Calculated properties

crystal  symmetry  method  result
Cu2AuGa  Pmmn  DFT (r2SCAN)  energy above hull 6 meV/atom; cohesive energy 3.63 eV/atom; states at Fermi level 0.30 per eV per atom; unenhanced Sommerfeld coefficient 2.84 mJ/(mol K²); density 11.84 g/cm³; formation energy with spin-orbit coupling -0.127 eV/atom
Ag2Rh3O8  C2/m  DFT (r2SCAN)  energy above hull 103 meV/atom; cohesive energy 4.05 eV/atom; states at Fermi level 0.56 per eV per atom; unenhanced Sommerfeld coefficient 17.2 mJ/(mol K²); density 6.67 g/cm³
Ca3Mg3In8  Immm  DFT (r2SCAN)  energy above hull 40 meV/atom; cohesive energy 2.57 eV/atom; states at Fermi level 0.31 per eV per atom; unenhanced Sommerfeld coefficient 10.4 mJ/(mol K²); density 5.09 g/cm³
MgCoP  Pnma  DFT (r2SCAN)  energy above hull 53 meV/atom; cohesive energy 3.84 eV/atom; states at Fermi level 0.42 per eV per atom; unenhanced Sommerfeld coefficient 2.97 mJ/(mol K²); density 4.87 g/cm³